Calculated properties

Compound	Symmetry	Method	Remark	Result
NaMgF3 (sodium magnesium fluoride)	Pnma, orthorhombic	DFT-PBEsol	-	unit cell volume 224.9 Å³; number of formula units Z 4
CaMgZn2Se4	Amm2, orthorhombic	DFT-PBEsol	-	unit cell volume 439.1 Å³; number of formula units Z 2
AlBN2	P3m1	WC	-	unit cell volume 32.96 Å³; number of atoms in the cell 4
titanium silicon carbide MAX phase	-	RPBE	-	unit cell volume 147.7 Å³; number of formula units Z 2; volume per atom 12.31 Å³
PS2F	Pnna, orthorhombic	r²SCAN+rVV10	-	unit cell volume (Z = 4) 337.9 Å³
Ti (titanium)	Im-3m, cubic	DFT-r2SCAN	-	unit cell volume (2 atoms) 34.41 Å³
NiFe	R-3m	EAM (force field)	-	unit cell volume (hexagonal axes, 6 atoms) 67.43 Å³
wurtzite aluminum nitride	-	DFT-PBE	-	unit cell volume (Z = 2) 42.57 Å³
2H delafossite CuCoO2	-	r²SCAN+U	-	unit cell volume 78.72 Å³; number of atoms in the cell 8; volume per atom 9.840 Å³
Mg2SiS4	I-42m	DFT-r2SCAN	-	unit cell volume (Z = 2) 327.9 Å³; volume per atom 23.42 Å³
Be7Ni8Cr14Sn2O40	P1, triclinic	DFT-r2SCAN	-	unit cell volume 687.3 Å³; number of atoms in the cell 71
Cu2In2Sb	C2/m, monoclinic	DFT-PBEsol	-	unit cell volume (10 atoms) 201.7 Å³
C15 TaV2	Fd-3m, cubic	optB88-vdW	-	unit cell volume (Z = 8) 362.2 Å³
PtCd2	Fm-3m, cubic	DFT-PBE	-	unit cell volume 270.0 Å³; number of atoms in the cell 12; volume per atom 22.50 Å³
Ti3GeC2	P6_3/mmc, hexagonal	rVV10	-	unit cell volume (Z = 2) 151.0 Å³; volume per atom 12.58 Å³
AuGaSeTe	P4/mmm	DFT-PBEsol	-	unit cell volume 88.56 Å³; number of atoms in the cell 4
AsPO4	Cmcm, orthorhombic	DFT-HSE06	-	unit cell volume (24 atoms) 326.1 Å³
V2MnIr3	P4/mmm, tetragonal	DFT-HSE06	doubtful	unit cell volume (6 atoms) 84.66 Å³; volume per atom 14.11 Å³
CrTiNbN3	P3m1, trigonal	DFT-PBEsol	-	unit cell volume (6 atoms) 56.52 Å³
Li8O2BrCl3	Amm2, orthorhombic	MACE-MPA-0 (machine-learned potential)	-	unit cell volume (28 atoms) 399.6 Å³
SrGe3	Pm-3m	DFT-PBEsol	-	unit cell volume 85.20 Å³; number of atoms in the cell 4
Sn4PtS8Se2	Cm, monoclinic	optB88-vdW	-	unit cell volume 709.8 Å³; number of formula units Z 2
TaPdTe4	Cm, monoclinic	r²SCAN+rVV10	-	unit cell volume 320.1 Å³; number of formula units Z 2; volume per atom 26.67 Å³
Sn2Bi2Te4S	Cm, monoclinic	SevenNet-l3i5 (machine-learned potential)	-	unit cell volume 618.7 Å³; number of formula units Z 2
Pt2Ni3Pb4	P3m1, trigonal	PET-OMat-S (machine-learned potential)	-	unit cell volume 176.4 Å³; number of atoms in the cell 9
ZrTiSe4	P-3m1, trigonal	PBE+D3(BJ)	-	unit cell volume 133.8 Å³; number of formula units Z 1
TaNbRu	Fmm2, orthorhombic	MACE-MPA-0 (machine-learned potential)	-	unit cell volume (12 atoms) 199.8 Å³
Mo2TaNbC4	Pmmm, orthorhombic	DFT-PBEsol	-	unit cell volume 84.56 Å³; number of atoms in the cell 8
AuIn2	I4/mcm, tetragonal	TM	-	unit cell volume 258.4 Å³; number of atoms in the cell 12
Mg3Hg3S5Se	P3m1, trigonal	DFT-PBEsol	-	unit cell volume 294.1 Å³; number of formula units Z 1; volume per atom 24.51 Å³
NpAsSe	P4/nmm, tetragonal	OFR2	-	unit cell volume (6 atoms) 131.6 Å³
Hg3Mn2S3	Cm, monoclinic	r²SCAN+rVV10	-	unit cell volume (Z = 2) 330.9 Å³